formula	symmetry	functional	result	measured
ZnTe	R3m, #160	r²SCAN with spin-orbit coupling	bandgap computed using r2SCAN with SOC 1.72 eV	ZnTe (F-43m): band gap 2.3 eV (bulk)
P2/c YTaO4(010) on P2/c LuTaO4(010)	-	r²SCAN+rVV10 with HSE06 band edges	barrier height for holes going from YTaO₄ to LuTaO₄ -0.07 eV; barrier height for electrons going from LuTaO₄ to YTaO₄ -0.14 eV	-